First-principles data

Task: estimate the HSE06 hybrid DFT result for AsCd₄ISe₂ in I-42m.
Answer: unit cell volume 501.5 Å³ and number of atoms in the cell 16

Task: estimate the DFT (PBE) result for AuCr₂Pt in I4/mmm.
Answer: unit cell volume (8 atoms) 120.8 Å³

Task: estimate the N12 result for scheelite-type CaO₄W.
Answer: unit cell volume 308.0 Å³ and number of formula units Z 4

Q: What does DFT-LDA give for AsBiO₆Sr in P312?
A: The unit cell volume is 123.4 Å³ and the number of formula units Z is 1.

Task: estimate the r²SCAN+rVV10 result for H₂Ni₂O in P1.
Answer: cell volume (75 atoms) 738.0 Å³

Q: What does DFT (PBEsol) give for T′-La2CuO4 in I4/mmm?
A: The volume of the conventional unit cell is 196.1 Å³ and the number of atoms in the cell is 14.

Q: What does MACE-MPA-0 (machine-learned potential) give for AuBiCo₆In₄ in P3m1?
A: The cell volume V (Z = 1) is 207.1 Å³.

Task: estimate the r2SCAN meta-GGA result for Hg₂KPSe₄ in I222.
Answer: unit-cell volume (Z = 2) 449.7 Å³